Simulation summary

Within r2SCAN meta-GGA, PaPu2O8 in P1, #1 is found to have a mean electron mass of 5.50 m_e.
Ga2Si2O7 in C2/m, #12 was studied in r2SCAN meta-GGA, where its mean electron mass equals 0.40 m_e.